TeBr₂ [P4₂/mnm, tetragonal]; r2SCAN+D3(BJ); volume of the unit cell (6 atoms) 254.1 Å³
Ba(SH)2 [P-1]; r2SCAN+rVV10; volume of the unit cell (Z = 2) 228.0 Å³; volume per atom 22.80 Å³
WGe [P-6m2]; DFT (r2SCAN); volume of the unit cell (Z = 1) 31.70 Å³; volume per atom 15.85 Å³
Ac2CuO4 [I4/mmm]; DFT (r2SCAN); volume of the unit cell 220.8 Å³; number of formula units Z 2
KPdPtGe₂ [I4mm, tetragonal]; r2SCAN+rVV10; volume of the unit cell (Z = 2) 203.2 Å³
Pb3HgSe2Te2 [R-3m]; DFT (r2SCAN); volume of the unit cell (hexagonal axes) 730.1 Å³; number of atoms in the cell 24; volume per atom 30.42 Å³
Pt5CuAl4 [P4/mmm]; r2SCAN-L; volume of the unit cell 143.8 Å³; number of formula units Z 1; volume per atom 14.38 Å³
In₂GaAlAs₄ [R3m, rhombohedral]; DFT (r2SCAN); volume of the unit cell (hexagonal axes) 614.0 Å³; number of formula units Z 3
Cs₂CaCdBi₂ [P4̄m2, tetragonal]; DFT-PBEsol; volume of the unit cell 238.7 Å³; number of atoms in the cell 6; volume per atom 39.78 Å³
L12 NbCo₃; WC; volume of the unit cell (4 atoms) 46.51 Å³; volume per atom 11.63 Å³
ordered Cd₀.₅Hg₀.₅Te [R3m, rhombohedral]; PET-OMAD-S (machine-learned potential); volume of the unit cell (hexagonal axes, 12 atoms) 413.4 Å³
KNi2S2 [I4/mmm]; DFT (LDA); volume of the unit cell 163.0 Å³; number of atoms in the cell 10
ZrRhPb [P-62m]; r2SCAN+rVV10; volume of the unit cell 176.1 Å³; number of atoms in the cell 9
Al3AsSb2 [Imm2]; RPBE; volume of the unit cell 344.2 Å³; number of atoms in the cell 12
Sr₂Ga₃ [Cmcm, orthorhombic]; DFT (r2SCAN); volume of the unit cell 557.8 Å³; number of formula units Z 4; volume per atom 27.89 Å³
MnGa₂SiO₆ [P6̄m2, hexagonal]; SevenNet-0 (machine-learned potential); volume of the unit cell 113.3 Å³; number of atoms in the cell 10
LaCo₃GeC [P6/mmm, hexagonal]; DFT (r2SCAN); volume of the unit cell (Z = 2) 156.5 Å³
Zr3Ti3Ge2P [P-62m]; hybrid DFT (HSE06); volume of the unit cell 156.0 Å³; number of formula units Z 1
WMo₃VC₅ [Amm2, orthorhombic]; DFT (r2SCAN); volume of the unit cell 203.6 Å³; number of formula units Z 2
Sb₃Te₂Se₂ [C2/m, monoclinic]; DFT (r2SCAN); volume of the unit cell (Z = 2) 442.0 Å³; volume per atom 31.57 Å³
CsIO₃ [Pmn2₁, orthorhombic]; DFT-PBEsol; volume of the unit cell 196.6 Å³; number of atoms in the cell 10
Cr3Au5 [Cmmm]; r2SCAN+rVV10; volume of the unit cell 261.6 Å³; number of atoms in the cell 16
RuCuAl₂ [P4/mmm, tetragonal]; PET-OMat-S (machine-learned potential); volume of the unit cell (4 atoms) 53.68 Å³; volume per atom 13.42 Å³
SiGe₇ [Amm2, orthorhombic]; PET-MAD-S 1.6 (machine-learned potential); volume of the unit cell 382.1 Å³; number of formula units Z 2
Zn₆P₃BrCl₂ [P31m, trigonal]; PBE+D3(BJ); volume of the unit cell 271.4 Å³; number of atoms in the cell 12; volume per atom 22.61 Å³
coccinite (HgI₂); PBE+D3(BJ); volume of the unit cell 242.2 Å³; number of atoms in the cell 6; volume per atom 40.36 Å³
ScSnTe₃ [P2₁/m, monoclinic]; r2SCAN+rVV10; volume of the unit cell (10 atoms) 316.7 Å³; volume per atom 31.67 Å³
Ca₄Sb₅ [I4/mmm, tetragonal]; DFT-PBEsol; volume of the unit cell (18 atoms) 516.1 Å³
AgAl3As2Se2 [P-4m2]; DFT (r2SCAN); volume of the unit cell (Z = 1) 190.1 Å³
C₆H₁₀CoN₂O₈ [C2/c, monoclinic]; r2SCAN+U+rVV10; volume of the unit cell 988.2 Å³; number of atoms in the cell 108
PdSb₂ [Pnnm, orthorhombic]; optB86b-vdW; volume of the unit cell (Z = 2) 143.9 Å³
SiO2 [I4/mmm]; non-SCC DFTB (tight binding); volume of the unit cell (24 atoms) 400.4 Å³